La2Ni4SbAs3 (P-4m2) by r²SCAN -> abs(CQ) for Sb 282 MHz, highest Sb NQR frequency 84.7 MHz